Calculated properties

- Ni5Ge (C2/m, no. 12), (1 0 0) surface plane, film 11.0 angstroms in thickness: PBEsol+DMFT electronic specific heat coefficient 39.822 mJ/(mol K²)
- Co3Ag2Al (C2/m, no. 12), (1 0 0) surface plane, film 8.1 angstroms in thickness: PBEsol+DMFT electronic specific heat coefficient 142.68 mJ/(mol K²)
- Y3PdIn5 (P-62m, no. 189), uniaxially strained by -1.5% along [1-100]: PBEsol+DMFT electronic specific heat coefficient 7.029 mJ/(mol K²)
- MgNi5Te6 (P-31m): PBEsol+DMFT electronic specific heat coefficient 24.46 mJ/(mol K²)
- LuNi4Ge (F-43m, no. 216), same cell size and shape as LuNi4Sn: PBEsol+DMFT electronic specific heat coefficient 16.290 mJ/(mol K²)
- HfMoGa (Imma, no. 74): PBEsol+DMFT electronic specific heat coefficient 5.208 mJ/(mol K²)
- W4Ru3Co (I4/mmm): PBEsol+DMFT electronic specific heat coefficient 20.432 mJ/(mol K²)
- ZrMoN (P4/nmm, no. 129): PBEsol+DMFT electronic specific heat coefficient 3.087 mJ/(mol K²)
- CrNi5 (Cmmm, no. 65): PBEsol+DMFT electronic specific heat coefficient 43.608 mJ/(mol K²)
- CuIrCl6 (C2/m, no. 12): PBEsol+DMFT electronic specific heat coefficient 23.680 mJ/(mol K²)
- Hf3TiFe8 (R3m, no. 160): PBEsol+DMFT electronic specific heat coefficient 130.9 mJ/(mol K²)
- Hf2FeCd (P4/mmm): PBEsol+DMFT electronic specific heat coefficient 13.616 mJ/(mol K²)
- NiAuIn4 (P4/mmm, no. 123): PBEsol+DMFT electronic specific heat coefficient 5.436 mJ/(mol K²)
- Mn2GaC (C2/m, no. 12): PBEsol+DMFT electronic specific heat coefficient 46.68 mJ/(mol K²)
- Ti3AsO2 (P-3m1), on the lattice of Ti3PO2: PBEsol+DMFT electronic specific heat coefficient 17.364 mJ/(mol K²)
- WRu2Ni (P4/mmm, no. 123): PBEsol+DMFT electronic specific heat coefficient 6.616 mJ/(mol K²)